Computed values

Ga$_{2}$AlP$_{3}$ (space group P3m1); LDA; unit cell volume (6 atoms) 119.0 Å³
BaPtAl2 (space group Cmcm); PET-OMAD-S (machine-learned potential); unit cell volume (Z = 4) 380.2 Å³
Rh$_{7}$Co (space group Fm$\bar{3}$m); HISS (remark: not the ground state); cell volume 428.2 Å³; number of formula units Z 4
MgPdF$_{6}$ (space group R$\bar{3}$); r2SCAN; volume of the unit cell (hexagonal axes) 287.8 Å³; number of atoms in the cell 24; volume per atom 11.99 Å³